First-principles data

r²SCAN with the coupling to phonons gives Ti₃Nb₂C₃N₂ (space group R-3m) (spin-orbit: if heavy) a Sommerfeld coefficient γ in r2SCAN, with any correction for spin-orbit coupling of 14.84 mJ/(mol K²). r²SCAN with the coupling to phonons gives ScTi₄N₅ (space group R-3m) (spin-orbit: if heavy) a Sommerfeld coefficient γ in r2SCAN, with any correction for spin-orbit coupling of 14.64 mJ/(mol K²). Eliashberg theory (on r²SCAN's linear response, with PBEsol's spin-orbit correction) gives Hf2CSb (space group P63/mmc) a Sommerfeld coefficient γ in r2SCAN, with any correction for spin-orbit coupling of 6.32 mJ/(mol K²), a superconducting temperature by anisotropic Eliashberg theory in r2SCAN, with any correction for spin-orbit coupling of 1.5 K, an electron-phonon coupling λ of 0.54, a superconducting temperature by isotropic Eliashberg theory in r2SCAN, with any correction for spin-orbit coupling of 1.5 K, a London penetration depth without defects in r2SCAN, with any correction for spin-orbit coupling of 49 nm and a coherence length without defects in r2SCAN, with any correction for spin-orbit coupling of 366 nm. r²SCAN with the coupling to phonons predicts that ZrPd₂Cu (space group I4/mmm) has a Sommerfeld coefficient γ in r2SCAN, with any correction for spin-orbit coupling of 4.38 mJ/(mol K²). r²SCAN with the coupling to phonons predicts that Mg₂Zr₄O (space group C2/m) has a Sommerfeld coefficient γ in r2SCAN, with any correction for spin-orbit coupling of 19.24 mJ/(mol K²). Eliashberg theory (on r²SCAN's linear response, with PBEsol's spin-orbit correction) predicts that ZrPtGa (space group P-62c) has a Sommerfeld coefficient γ in r2SCAN, with any correction for spin-orbit coupling of 3.08 mJ/(mol K²), a superconducting temperature by anisotropic Eliashberg theory in r2SCAN, with any correction for spin-orbit coupling of 0.3 K, an electron-phonon coupling λ in r2SCAN, with any correction for spin-orbit coupling of 0.40, a superconducting temperature by isotropic Eliashberg theory in r2SCAN, with any correction for spin-orbit coupling of 0.2 K, a London penetration depth without defects in r2SCAN, with any correction for spin-orbit coupling of 149 nm and a coherence length without defects in r2SCAN, with any correction for spin-orbit coupling of 976 nm. r²SCAN with the coupling to phonons gives Sc3SiS2 (space group Immm) a Sommerfeld coefficient γ in r2SCAN, with any correction for spin-orbit coupling of 4.98 mJ/(mol K²). r²SCAN with the coupling to phonons predicts that Pd3S4 (space group Fd-3m) has a Sommerfeld coefficient γ in r2SCAN, with any correction for spin-orbit coupling of 5.47 mJ/(mol K²).